DFT results

tetragonal GeO₂(110) covered by cubic CoO(100); r2SCAN+rVV10 with HSE06 band edges; barrier height for holes going from CoO to GeO₂ 2.39 eV; barrier height for electrons going from GeO₂ to CoO 2.25 eV
Hf₄InC₃ (P6₃/mmc, no. 194); r²SCAN; volume-specific absorption cross-section σ_abs/V of a small sphere in H₂O (400–700 nm) 15 μm²/μm³; volume-specific absorption cross-section σ_abs/V of a small sphere in H₂O (700–1350 nm) 5.6 μm²/μm³
Sc3IrZn2 (Cmmm), (110) surface, ending in half a plane of Sc over Zn, Sc and Ir; r²SCAN; outward shift δz of outer Sc atoms with respect to mid-slab -0.37 Å
Ac₂MgCoO₆ (Fm-3m, no. 225); r2SCAN+U; Curie–Weiss temperature -8.5 K
Ba₂₀Al₅Ru₇O₄₄ (Pm, no. 6), Mössbauer hyperfine parameters of 99Ru; r²SCAN; average Mössbauer isomer shift (IS) referenced to ruthenium metal -0.04 mm/s
cubic strontium chloride; HSE; ε_∞ 2.75; optical refractive index 1.66; double refraction 0.000; reflectance in the transparent region below the gap 0.062; clamped-ion polarisability 7.40 Å³ per formula unit [experimental value: electronic permittivity = 2.7 (fluorite, 80 K), refractive index = 1.6]
ScNbSi₂O₈ (I-4m2, no. 119), for T = 600 K; r²SCAN; κ_L ∥ a (within one 100 nm grain) 5.7 W/(m K); grain-interior phonon thermal conductivity parallel to b at 100 nm grain size 5.7 W/(m K); c-axis lattice thermal conductivity of a single 100 nm grain 6.9 W/(m K)
SrMgSn (P-62m); r²SCAN; mean Sr Bader volume 21.2 Å^3; mean Mg Bader volume 10.7 Å^3; mean Sn Bader volume 57.1 Å^3